Calculated properties

* Rh₇B₃ (P6₃mc, No. 186), Ne in an interstitial position: r2SCAN meta-GGA binding energy for single-Ne insertion -5.76 eV, relaxation volume of one Ne interstitial 15.3 Å³, change in total magnetization of the cell upon insertion of one Ne atom 0.00 μB